Simulation summary

| Formula | Space group | Method | Remark | Direct optical absorption onset E_onset at 1 μm⁻¹ [eV] | Calculated optical absorption onset relative to Eg [eV] | Direct optical absorption onset E_onset at 10 μm⁻¹ [eV] | α_dir(589 nm) [per μm] | Photovoltaic efficiency limit of a 0.5 μm film from direct optical transitions [%] |
|---|---|---|---|---|---|---|---|---|
| Ba1 Mg1 O8 Si2 Sr2 | P-3m1 | r2SCAN shifted to the HSE06 gap | - | 6.93 | 0.27 | 7.53 | 0.00 | 0.0 |
| La6 O12 U1 | R-3 | r2SCAN shifted to the HSE06 gap | - | 4.47 | 0.73 | 4.92 | 0.00 | 0.1 |
| Cs3 Er1 F6 | C2/m | r2SCAN shifted to the HSE06 gap | 4f levels left out | 8.38 | 0.22 | 9.48 | 0.00 | 0.0 |
| SrBeUN3 | P21/m | r2SCAN shifted to the HSE06 gap | - | 2.78 | 0.09 | 4.19 | 0.00 | 7.1 |
| F2 I2 K2 Pb1 | I4/mmm | r2SCAN+rVV10 shifted to the HSE06 gap | - | 3.93 | 0.04 | 4.64 | 0.00 | 0.1 |
| K2TmYO4 | P2/m | r2SCAN shifted to the HSE06 gap | 4f levels left out | 5.88 | 0.25 | 6.03 | 0.00 | 0.0 |
| B1 K1 Li2 O3 | Pnma | r2SCAN shifted to the HSE06 gap | - | 6.71 | 0.74 | 8.06 | 0.00 | 0.0 |
| C17H12F3NO2 | P-1 | r2SCAN+rVV10 shifted to the HSE06 gap | - | 3.92 | 0.06 | 4.09 | 0.00 | 0.1 |